DFT results

V4CN3 (Pm-3m, #221); r²SCAN; unit cell volume (Z = 1) 69.70 Å³
SnAg (P63/mmc, #194); GGA-PBEsol; cell volume 89.92 Å³; number of atoms in the cell 4; volume per atom 22.48 Å³
CsHS (P21/m, #11); SG4; unit-cell volume (6 atoms) 181.9 Å³; volume per atom 30.32 Å³
CaAuIn (Pnma, #62); r²SCAN; conventional cell volume (12 atoms) 286.8 Å³
MgZr3Nb6 (P4/mmm, #123); r²SCAN; volume of the unit cell (Z = 1) 199.7 Å³
Lu9V6C14 (C2/m, #12); r²SCAN; unit-cell volume (58 atoms) 720.9 Å³
MnTaO4 (I41md, #109); r²SCAN; unit cell volume (Z = 4) 267.4 Å³
Ge3Te2O12 (P21/c); HSEsol; cell volume V (68 atoms) 900.3 Å³; volume per atom 13.24 Å³
CaPd2SiAs (Fmm2, #42); r²SCAN; unit-cell volume 359.0 Å³; number of formula units Z 4
CdZn5S4Se2 (P3m1, #156); HSE; unit-cell volume (Z = 1) 262.6 Å³
YNiRuIr (Cm, #8); r²SCAN; unit cell volume 390.2 Å³; number of atoms in the cell 24
Al3RhN (Pm-3m); GGA-PBEsol; volume of the unit cell (Z = 1) 60.84 Å³